monoclinic AgS2Sc [#12]
functional: DFT-r2SCAN
first-neighbor distance r(Ag–S): 2.42 Å
first-neighbor distance r(Sc–S): 2.56 Å

tetragonal As3InRh4Sr2 [#115]
functional: DFT-r2SCAN
first-neighbor distance r(Rh–As): 2.42 Å
first-neighbor distance r(Rh–In): 2.62 Å
first-neighbor distance r(Sr–Rh): 3.23 Å

monoclinic Ir3Mg6Zn [#12]
functional: DFT-r2SCAN
first-neighbor distance r(Ir–Zn): 2.49 Å
closest Ir–Ir contact distance: 2.51 Å
first-neighbor distance r(Mg–Ir): 2.63 Å

KIn2AcI6 [R3]
functional: r2SCAN+rVV10
first-neighbor distance r(Ac–I): 3.25 Å
first-neighbor distance r(In–I): 3.43 Å
first-neighbor distance r(K–I): 3.43 Å

trigonal Cl9Cu2FeK3 [#164]
functional: r2SCAN+U
first-neighbor distance r(Cu–Cl): 2.37 Å
first-neighbor distance r(Fe–Cl): 2.40 Å
first-neighbor distance r(K–Cl): 3.37 Å

Li4Zn(PO4)2 [P21/c]
functional: DFT-r2SCAN
first-neighbor distance r(P–O): 1.53 Å
first-neighbor distance r(Li–O): 1.92 Å
first-neighbor distance r(Zn–O): 1.94 Å

triclinic AgCrF4O [#2]
functional: r2SCAN+U
first-neighbor distance r(Cr–O): 1.78 Å
first-neighbor distance r(Cr–F): 1.87 Å
first-neighbor distance r(Ag–F): 2.10 Å

tetragonal Al8Ni4Y [#139]
functional: DFT-r2SCAN
first-neighbor distance r(Ni–Al): 2.49 Å
first-neighbor distance r(Y–Al): 2.94 Å

NaLi5Cl6 [C2/m]
functional: DFT-r2SCAN
first-neighbor distance r(Li–Cl): 2.49 Å
first-neighbor distance r(Na–Cl): 2.69 Å

Ti5P2Te4 [R-3m]
functional: r2SCAN+rVV10
first-neighbor distance r(Ti–P): 2.45 Å
first-neighbor distance r(Ti–Te): 2.76 Å

monoclinic Na2SnTe4U [#10]
functional: r2SCAN+rVV10
first-neighbor distance r(U–Te): 3.03 Å
first-neighbor distance r(Sn–Te): 3.14 Å
first-neighbor distance r(Na–Te): 3.20 Å

monoclinic C7H5NO5Pb [#14]
functional: r2SCAN+rVV10
first-neighbor distance r(H–O): 0.98 Å
first-neighbor distance r(H–C): 1.08 Å
first-neighbor distance r(C–O): 1.25 Å
first-neighbor distance r(N–C): 1.33 Å
closest C–C contact distance: 1.38 Å
first-neighbor distance r(Pb–O): 2.45 Å

Pt3In [P63/mmc]
functional: DFT-r2SCAN
closest Pt–Pt contact distance: 2.80 Å
first-neighbor distance r(Pt–In): 2.85 Å

cubic Au4LaSr3 [#229]
functional: DFT-r2SCAN
first-neighbor distance r(La–Au): 3.28 Å
first-neighbor distance r(Sr–Au): 3.28 Å

tetragonal CrPtRh6 [#123]
functional: DFT-r2SCAN
first-neighbor distance r(Cr–Rh): 2.66 Å
closest Rh–Rh contact distance: 2.66 Å
first-neighbor distance r(Rh–Pt): 2.69 Å

monoclinic AsGePZn [#9]
functional: DFT-r2SCAN
first-neighbor distance r(Ge–P): 2.34 Å
first-neighbor distance r(Zn–P): 2.36 Å
first-neighbor distance r(Ge–As): 2.43 Å

orthorhombic K3O4Pu [#65]
functional: DFT-r2SCAN
first-neighbor distance r(Pu–O): 1.95 Å
first-neighbor distance r(K–O): 2.66 Å

In2Se2S [I41md]
functional: r2SCAN+rVV10
first-neighbor distance r(In–S): 2.41 Å
first-neighbor distance r(In–Se): 2.60 Å

monoclinic NiSn3Y2 [#8]
functional: DFT-r2SCAN
first-neighbor distance r(Ni–Sn): 2.51 Å
first-neighbor distance r(Y–Sn): 3.06 Å

Eu2RhIr3 [R-3m]
functional: DFT-r2SCAN
closest Ir–Ir contact distance: 2.68 Å
first-neighbor distance r(Rh–Ir): 2.70 Å
first-neighbor distance r(Eu–Rh): 3.14 Å

triclinic C22H26F4I2N4O2 [#2]
functional: r2SCAN+rVV10
first-neighbor distance r(C–I): 2.19 Å

ScZr2Pd [I4/mmm]
functional: DFT-r2SCAN
first-neighbor distance r(Sc–Pd): 2.84 Å
first-neighbor distance r(Zr–Pd): 2.91 Å
closest Zr–Zr contact distance: 3.10 Å

Cu9Fe9S16 [P-42m]
functional: DFT-r2SCAN
first-neighbor distance r(Cu–S): 2.25 Å
first-neighbor distance r(Fe–S): 2.26 Å

tetragonal CuGa2Pd4Sc [#123]
functional: DFT-r2SCAN
first-neighbor distance r(Pd–Cu): 2.64 Å
first-neighbor distance r(Pd–Ga): 2.64 Å
first-neighbor distance r(Sc–Pd): 2.72 Å

triclinic F3Ge3O4P [#1]
functional: DFT-r2SCAN
first-neighbor distance r(P–O): 1.53 Å
first-neighbor distance r(Ge–F): 1.80 Å
first-neighbor distance r(Ge–O): 1.87 Å

orthorhombic Li6MgSn2 [#58]
functional: DFT-r2SCAN
closest Li–Li contact distance: 2.66 Å
first-neighbor distance r(Li–Mg): 2.74 Å
first-neighbor distance r(Li–Sn): 2.79 Å

hexagonal Au2MnZr6 [#189]
functional: DFT-r2SCAN
first-neighbor distance r(Zr–Mn): 2.59 Å
first-neighbor distance r(Zr–Au): 2.96 Å

Li2CoFeO4 [C2/c]
functional: r2SCAN+U
first-neighbor distance r(Co–O): 1.95 Å
first-neighbor distance r(Fe–O): 2.01 Å
first-neighbor distance r(Li–O): 2.08 Å

triclinic Fe2MgMn2O16P4 [#1]
functional: r2SCAN+U
first-neighbor distance r(P–O): 1.50 Å
first-neighbor distance r(Fe–O): 1.89 Å
first-neighbor distance r(Mn–O): 1.90 Å
first-neighbor distance r(Mg–O): 2.07 Å

cubic Ag6Ca12In [#204]
functional: DFT-r2SCAN
closest Ag–Ag contact distance: 2.74 Å
first-neighbor distance r(Ca–Ag): 2.96 Å
first-neighbor distance r(Ca–In): 3.62 Å

monoclinic AmCe5N6 [#12]
functional: DFT-r2SCAN
first-neighbor distance r(Ce–N): 2.49 Å
first-neighbor distance r(Am–N): 2.58 Å

monoclinic Ce2Cs3S6Tl [#12]
functional: r2SCAN+rVV10
first-neighbor distance r(Ce–S): 2.57 Å
first-neighbor distance r(Tl–S): 3.10 Å
first-neighbor distance r(Cs–S): 3.35 Å